[r²SCAN+rVV10] C12H11CuIN3O (No. 2): magnitude of the O quadrupole coupling constant = 9.52 MHz, highest-frequency O NQR line = 2.85 MHz, Vzz at the I nucleus = 31.2 ×10²¹ V/m², (Vxx − Vyy)/Vzz at the I site = 0.39, magnitude of the I quadrupole coupling constant = 520 MHz, highest-frequency I NQR line = 151 MHz
[r²SCAN+U] Sc2CrSbO8 (Cmmm): magnitude of the Cr quadrupole coupling constant = 4.42 MHz, highest-frequency Cr NQR line = 2.47 MHz, Vzz at the Sb nucleus = 10.6 ×10²¹ V/m², (Vxx − Vyy)/Vzz at the Sb site = 0.55, magnitude of the Sb quadrupole coupling constant = 139 MHz, highest-frequency Sb NQR line = 39.7 MHz